DFT results

Formula	Symmetry	System	Method	Remark	Result
YO(OH)	P21/m	-	DFT-r2SCAN	-	elastic stiffness constant C46 11.9 GPa
ScHf2Ni2	P4/mbm	-	DFT-r2SCAN	-	density of states at the Fermi energy 0.88 per eV per atom
B2PN	I-42d	-	DFT-r2SCAN	doubtful	CBM effective mass 0.37 m_0
CaMgPd2Ga2	P-3m1	-	DFT-r2SCAN	-	minimum Pd–Ga interatomic distance 2.53 Å; minimum Mg–Pd interatomic distance 2.81 Å; minimum Ca–Ga interatomic distance 3.23 Å
lanthanum osmium silicide (LaOsSi₂)	P2₁/m	-	DFT-r2SCAN	-	bulk modulus K 130 GPa
scandium chromium aluminum oxide (ScCr₂AlO₆)	R3	-	DFT-PBEsol	-	G_Hill 106.4 GPa; aggregate Young's modulus Y (VRH) 275.6 GPa; C11 368.3 GPa; C12 171.8 GPa; C13 156.1 GPa; C33 321.7 GPa
Ti-Au-In compound Ti₃AuIn₂	P4/mmm	-	DFT-r2SCAN	-	reflectivity for light of wavelength 450 nm 49 %; reflectivity for light of wavelength 550 nm 46 %; reflectivity for light of wavelength 633 nm 50 %; reflectivity for light of wavelength 650 nm 51 %
Ti-Pt-Ga compound TiPt₂Ga₂	Pmmn	-	DFT-r2SCAN	-	number of electrons in occupied 4p states per Ga atom 2.2; occupied Ga 4p band center relative to the Fermi level -3.77 eV
Li3BN2	I41/amd	-	DFT-HSE06	-	calculated VBM–CBM gap 4.51 eV
Mg2Au2Sn	P4/mbm	-	DFT-r2SCAN	-	L* 90; a* -1; yellowness (b*) 0.00; CIELAB chroma 1
barium germanide (Ba₃Ge₄)	Immm	(010)-oriented surface, 12.4 Å film	DFT-PBEsol	-	E_surf 0.81 J/m^2
barium yttrium oxide (Ba₂Y₂O₅)	C2/m	at 300 K	DFT-r2SCAN	-	lattice thermal conductivity 4.7 W/m·K; isotopically pure κph 4.7 W/m·K; κL at 100 nm grain size 3.1 W/m·K; lattice contribution to the thermal diffusivity 2.3 mm²/s; volumetric heat capacity at constant volume 2.06 MJ/(m³ K); anharmonic phonon linewidth as a percentage of phonon frequency (weighted by heat capacity) 3.0
Ir-Cu-Zn-Ga compound IrCuZnGa	I4̄m2	-	RPA@r2SCAN	-	ΔEf -0.27 eV atom⁻¹
AlGaN₂(010) [wurtzite (10-10)] covered by Au(111)	-	-	r2SCAN+rVV10	-	shortest interatomic distance across the interface 2.18 Å; interface dipole Δ 0.540 eV
cadmium tin phosphide (CdSnP₂)	Pna2₁	bands: hse06, direction: fastest, kelvin: 300, field: 20, length: 50	ensemble Monte Carlo (on r2SCAN's valleys corrected by HSE06)	-	electron peak velocity v_peak 2.30 10⁷ cm/s; electron drift velocity reduction from E_peak to 2E_peak 33 %; electron drift velocity under an applied field of 20 kV/cm 1.53 10⁷ cm/s; mean electron velocity over the first 50 nm of travel (E = 20 kV/cm) 2.28 10⁷ cm/s
Zr5Si2Te	I4/mcm	-	DFT-r2SCAN	-	density of states at the Fermi energy 0.65 per eV per atom